Computed values

With r²SCAN+SOC, we obtain for K4PbP2 [R-3m] a cell volume (hexagonal axes) of 789.9 Å³ and a number of formula units Z of 3.
With r2SCAN, we obtain for Zr2Sn [P63/mmc] a unit cell volume (Z = 2) of 132.5 Å³.
With rSCAN, we obtain for LiNbO3-type magnesium titanate [#161] a cell volume (hexagonal axes, Z = 6) of 304.0 Å³ and a volume per atom of 10.13 Å³.
With rev-vdW-DF2, we obtain for SbGaSe2Te [#160] a unit-cell volume (hexagonal axes) of 429.4 Å³, a number of atoms in the cell of 15 and a volume per atom of 28.62 Å³.
With r²SCAN+rVV10, we obtain for YB [P6/mmm] a cell volume V of 68.84 Å³ and a number of formula units Z of 2.
With r²SCAN+rVV10, we obtain for Cs3GdP2S8 [P21] a unit cell volume of 788.8 Å³, a number of formula units Z of 2 and a volume per atom of 28.17 Å³.
Calculations on BaMnSTe [#25] with PBE yield a volume of the conventional unit cell of 242.9 Å³, a number of atoms in the cell of 8 and a volume per atom of 30.36 Å³.
With r2SCAN, we obtain for KInSbH [#160] a cell volume (hexagonal axes, Z = 3) of 351.6 Å³ and a volume per atom of 29.30 Å³.
With r2SCAN, we obtain for copper(I) hexafluoroantimonate [#148] a unit cell volume (hexagonal axes) of 356.4 Å³, a number of atoms in the cell of 24 and a volume per atom of 14.85 Å³.
With r2SCAN, we obtain for KRbZrF6 [#164] a cell volume V (Z = 2) of 295.3 Å³ and a volume per atom of 16.41 Å³.
With r²SCAN+rVV10, we obtain for Tl3Sc(AsO4)4 [#12] a cell volume V of 649.4 Å³ and a number of formula units Z of 2.
With SevenNet-l3i5 (machine-learned potential), we obtain for Cs2PtAuO6 [Fm-3m] a unit cell volume of 622.6 Å³ and a number of atoms in the cell of 40.
Calculations on InGa3P3As [#160] with PBEsol yield a volume of the conventional unit cell (hexagonal axes, 24 atoms) of 527.8 Å³ and a volume per atom of 21.99 Å³.
With r²SCAN+rVV10, we obtain for SbAs3Te6 [#11] a cell volume V of 626.0 Å³, a number of formula units Z of 2 and a volume per atom of 31.30 Å³.
Calculations on nickel with r²SCAN0 yield a unit cell volume of 47.92 Å³ and a number of atoms in the cell of 4.
Calculations on SnP3 [R-3m] with PET-MAD-S 1.6 (machine-learned potential) yield a volume of the conventional unit cell (hexagonal axes) of 500.5 Å³ and a number of formula units Z of 6.
With HSE06, we obtain for Ga8O5(BO4)(BO3)3 [#8] a unit cell volume (Z = 2) of 679.2 Å³.
Calculations on NbWMo4 [#35] with PBEsol yield a volume of the conventional unit cell of 188.6 Å³ and a number of formula units Z of 2.
With AM05, we obtain for Sc2GaAl3 [#166] a cell volume (hexagonal axes) of 314.7 Å³ and a number of formula units Z of 3.
With PET-MAD-S 1.6 (machine-learned potential), we obtain for GeS2 [Fdd2] (remark: doubtful: it relaxed to a cell whose proportions differ from the given one's by over 8%) a unit-cell volume of 1933 Å³ and a number of formula units Z of 24.
Calculations on Ni3AlC [#221] with r2SCAN yield a cell volume V of 52.20 Å³ and a number of atoms in the cell of 5.
With r2SCAN, we obtain for ZrMnSi [#62] a cell volume of 195.1 Å³ and a number of atoms in the cell of 12.
Calculations on rock-salt SrTe [Fm-3m] with r²SCAN+rVV10 yield a cell volume of 296.2 Å³, a number of formula units Z of 4 and a volume per atom of 37.03 Å³.
With PBE, we obtain for Sc2BC2 [#139] a unit-cell volume of 119.2 Å³ and a number of atoms in the cell of 10.
Calculations on MoPt [#187] with HSE06 yield a conventional cell volume of 30.06 Å³ and a number of formula units Z of 1.
Calculations on Ga2AlAsSb2 [Imm2] with PBEsol yield a cell volume V (12 atoms) of 320.5 Å³.
Calculations on SrLaPt2Ge6 [#38] with r2SCAN yield a cell volume V (20 atoms) of 408.7 Å³ and a volume per atom of 20.44 Å³.
Calculations on LaScCu3Ni [P3m1] with BEEF-vdW yield a unit-cell volume (6 atoms) of 110.1 Å³.
With r²SCAN+D3(BJ), we obtain for GaSb3S3Te3 [#6] a volume of the unit cell of 274.8 Å³ and a number of formula units Z of 1.
With SevenNet-l3i5 (machine-learned potential), we obtain for Nb2Pd [#140] a cell volume of 215.2 Å³, a number of formula units Z of 4 and a volume per atom of 17.93 Å³.
Calculations on Rh5AuGa4 [#166] with r2SCAN yield a unit-cell volume (hexagonal axes, Z = 3) of 421.5 Å³.
With MACE-MPA-0 (machine-learned potential), we obtain for ScHfPd4Pt2 [#115] a unit cell volume (Z = 1) of 130.2 Å³.